Computed values

Crystal, Space group, Functional, Remark, Magnetic moment per formula unit [μB]
MgPt, P213, r²SCAN, -, 0.00
barium metatantalate (BaTa2O6), P4/mmm, r²SCAN+rVV10, -, 0.00
Cs3(SeO4)2, C2, r²SCAN, -, 1.00
CaAgCoAs2, I-4m2, GGA-PBEsol, -, 0.00
VZn3, Cmcm, WC, another spin order may be lower, 0.74
Sm(CO3)(OH), P212121, r²SCAN+rVV10, 4f moments left out, 0.00
NiFe, P4/nmm, LDA, -, 2.91
USbTe, I4/mmm, r²SCAN, another spin order may be lower, 2.75
LaAuO2, P63/mmc, r²SCAN, -, 0.00
manganese trifluoride (MnF3), Pm-3m, WC, -, 4.0
PbMn2O6, P-31m, r²SCAN, -, 0.00
Ni2H, R-3m, optB88-vdW, -, 0.43
K2Li4Cu9Si5, P4/nmm, r²SCAN, -, 0.00
Sc3HgC, Pm-3m, r²SCAN, -, 0.7
Ga(NH3)3F3, P21/c, r²SCAN+rVV10, -, 0.00
Sr15Ti16SnO48, I4mm, r²SCAN, -, 0.00
Ba2NbO4, I4/mmm, r²SCAN, -, 0.00
Sr2IrRuFe2Ge4, C222, r²SCAN, another spin order may be lower, 5.01
ThIr3B2, P6/mmm, r²SCAN, the magnetic order is undecided, 0.00
SrCa2CuSi2O8, P-3m1, MVS, another spin order may be lower, 1.00
CaBe2Ge2, P4/nmm, r²SCAN, -, 0.00
MnVF4, Cmmm, r²SCAN+rVV10, -, 2.00
LiHoSe2, R-3m, optPBE-vdW, other calculations of this phase find no net moment, 3.99
Li3Ni2AlO6, C2/m, r²SCAN+U, -, 0.00